Hf3ZrW4Ag4 [I4mm] / r2SCAN / unit-cell volume: 431.2 Å³ / number of formula units Z: 2 / volume per atom: 17.97 Å³
CrPt6Sn [P4/mmm] / r2SCAN / unit-cell volume (8 atoms): 124.6 Å³
CSi5N8 [I-4] / PET-OMat-S+D3(BJ) (machine-learned potential) / unit cell volume: 249.4 Å³ / number of formula units Z: 2
In6P2AsSb3 [P3m1] / r2SCAN / volume of the conventional unit cell: 369.9 Å³ / number of atoms in the cell: 12
Zr6C5 [C2/m] / r2SCAN / unit cell volume (22 atoms): 315.5 Å³ / volume per atom: 14.34 Å³
Sc4ZrTaCo6 [I4/mmm] / PBEsol / unit cell volume (Z = 2): 354.3 Å³
MgZnO2 [Pmn21] / PBE / cell volume: 98.04 Å³ / number of atoms in the cell: 8
K2ScTlI6 [R3] / r2SCAN / unit cell volume (hexagonal axes): 1358 Å³ / number of formula units Z: 3 / volume per atom: 45.26 Å³
half-Heusler MgAuSn / PBEsol / volume of the unit cell: 269.3 Å³ / number of formula units Z: 4
Ca2Rh5B4 [Fmmm] / PBE / cell volume: 608.5 Å³ / number of formula units Z: 4
rutile NiO2 / LDA / unit cell volume (Z = 2): 51.00 Å³
K2Zr3O7 [P21/m] / r2SCAN+rVV10 / cell volume V (Z = 2): 378.5 Å³
Mg3PdAu5Zn3 [Imm2] / HSE06 / unit cell volume (Z = 2): 393.4 Å³
antiperovskite Co3InN / HSE06 / volume of the conventional unit cell (5 atoms): 55.39 Å³
Pt4Rh2NiAl7 [C2/m] / PET-OMat-S (machine-learned potential) / unit cell volume: 394.8 Å³ / number of atoms in the cell: 28 / volume per atom: 14.10 Å³
Pb2NbTiO6 [P4/mmm] / MS2 / unit cell volume (Z = 1): 127.6 Å³ / volume per atom: 12.76 Å³
Ca2CoTe4O10Cl2 [P-1] / r2SCAN+U / cell volume V: 317.9 Å³ / number of formula units Z: 1 / volume per atom: 16.73 Å³
SmRhO3 [Pnma] / MACE-MPA-0 (machine-learned potential) / unit cell volume (Z = 4): 245.6 Å³
MgTi3Ru4 [R-3m] / SevenNet-0 (machine-learned potential) / unit cell volume (hexagonal axes): 357.3 Å³ / number of atoms in the cell: 24
Ti4Ta [P-1] / r2SCAN / unit cell volume: 88.45 Å³ / number of atoms in the cell: 5 / volume per atom: 17.69 Å³
Pt3In3Sn2 [Pm] / PBEsol / volume of the conventional unit cell: 163.9 Å³ / number of formula units Z: 1
InPb [C2/m] / PBEsol / unit-cell volume: 112.3 Å³ / number of formula units Z: 2
Na3Li2CoF8 [R-3m] / PBE+U / volume of the conventional unit cell (hexagonal axes): 535.9 Å³ / number of formula units Z: 3 / volume per atom: 12.76 Å³
NbVO4 [Pmn21] / HSE06 / unit cell volume (Z = 2): 147.7 Å³ / volume per atom: 12.31 Å³
CGe7 [P3m1] / PBEsol / volume of the unit cell (Z = 1): 160.4 Å³ / volume per atom: 20.05 Å³
ZrTiNiSi3 [Amm2] / r2SCAN-L / unit cell volume: 181.9 Å³ / number of formula units Z: 2
Pd2Au8Al [C2/m] / r2SCAN / cell volume V (22 atoms): 367.4 Å³
VTaO4 [Cmmm] / PET-OMat-S (machine-learned potential) / cell volume: 138.4 Å³ / number of atoms in the cell: 12 / volume per atom: 11.53 Å³
YZrSbO6 [P312] / PBEsol / conventional cell volume (9 atoms): 119.1 Å³
RbNa2SbO4 [I-42m] / r2SCAN+D3(BJ) / conventional cell volume (Z = 2): 265.1 Å³ / volume per atom: 16.57 Å³
Ba2ZrTiO6 [Fm-3m] / SevenNet-l3i5 (machine-learned potential) / cell volume: 568.0 Å³ / number of formula units Z: 4 / volume per atom: 14.20 Å³
Y2Co3Ir [R-3m] / r2SCAN / unit-cell volume (hexagonal axes, 18 atoms): 292.1 Å³